- ScGa$_3$S$_6$ (#148): r2SCAN conventional cell volume (hexagonal axes) 583.5 Å³, number of atoms in the cell 30, volume per atom 19.45 Å³
- TiSi$_3$O$_8$ (#156): rigid-ion Morse (force field) cell volume V (Z = 1) 221.8 Å³
- GaAlSb2 (R3m): PBEsol unit-cell volume (hexagonal axes) 347.5 Å³, number of atoms in the cell 12, volume per atom 28.96 Å³
- Nb2TiVS6O2 (C2/m): PBEsol unit cell volume (24 atoms) 400.9 Å³
- CaGeO3 (R-3): r2SCAN+rVV10 unit cell volume (hexagonal axes, Z = 6) 344.4 Å³
- Ti$_2$TaMoSi$_4$ (#25): r2SCAN (remark: doubtful: it relaxed to a cell whose proportions differ from the given one's by over 8%) unit cell volume 119.5 Å³, number of formula units Z 1
- Ba3SrB8S16 (P422): r2SCAN volume of the unit cell 590.2 Å³, number of formula units Z 1, volume per atom 21.08 Å³
- Mn$_2$RuGe (#216): r2SCAN volume of the unit cell 216.2 Å³, number of formula units Z 4
- wurtzite InAs (P63mc): MACE-MPA-0+D3(BJ) (machine-learned potential) unit-cell volume (Z = 2) 115.0 Å³
- Sr$_2$PdTeO$_6$ (#12): PET-OMAD-S (machine-learned potential) unit cell volume (20 atoms) 279.5 Å³
- LuRu$_2$Si$_2$ (#139): SevenNet-0 (machine-learned potential) cell volume V 164.2 Å³, number of formula units Z 2
- TiFeAs (Pnma): r2SCAN+rVV10 volume of the conventional unit cell (12 atoms) 167.9 Å³